HSE06 gives a defect pair of an aluminum atom occupying a gallium lattice site and a nitrogen atom occupying an oxygen lattice site (Al_Ga–N_O) in InGaZnO4 (P2/m, monoclinic) (chemically ordered alloy) (remark: Al_Ga–N_O(+5) may not be converged; N_O(+5) may not be converged) a pairing energy (isolated defects minus complex) for Al_Ga× + N_O••••• → (Al_Ga-N_O)••••• of -0.06 eV.
r2SCAN gives ErCu(TeO3)2Br (P2_1/c, monoclinic) a modulus of rigidity (G) of 30.9 GPa, an elastic modulus (E) of 77.9 GPa, a Poisson's ratio of 0.26, a volumetric mass density of 5.97 g/cm³, a hydrostatic bulk modulus of 48.8 GPa and a universal anisotropic index of 1.1.
r2SCAN gives BeAg2GeS4 (I-4) a me* of 0.24 m₀.
r2SCAN predicts that Ca2Cu3AgGa4 (P-4m2, tetragonal) has an elastic tensor component C11 of 102 GPa, an elastic tensor component C12 of 51.9 GPa, an elastic tensor component C13 of 72.5 GPa, an elastic tensor component C33 of 104 GPa, an elastic tensor component C44 of 35.6 GPa and an elastic tensor component C66 of 33.2 GPa.
r2SCAN gives Cu2SiSe3 (Cmc2_1, orthorhombic) (remark: signs depend on the cell's orientation) a piezoelectric coefficient e15 of 0.02 C/m2, a piezoelectric coefficient e24 of 0.07 C/m2, a piezoelectric coefficient e31 of 0.02 C/m2, a piezoelectric coefficient e32 of -0.09 C/m2 and a piezoelectric coefficient e33 of -0.21 C/m2.
r2SCAN gives Ag4Al (I4/m, tetragonal) a nearest-neighbour Ag–Al distance of 2.83 angstrom.
r2SCAN+rVV10 predicts that AgAuBi6 (R-3, rhombohedral) has a PDOS(EF) of silver 4d orbitals per eV per atom of Ag of 0.062, a PDOS(EF) of gold 5d orbitals per eV per atom of Au of 0.086, a PDOS(EF) of bismuth 6s orbitals per eV per atom of Bi of 0.031 and a PDOS(EF) of bismuth 6p orbitals per eV per atom of Bi of 0.58.
r2SCAN predicts that AcFeO3 (Imma, orthorhombic) has a TN of 712 K, a magnetic ordering temperature in the mean-field approximation of 960 K, a θCW of -877 K, a bandwidth of spin-wave excitations of 110 meV and a max. magnon speed of 40 km/s.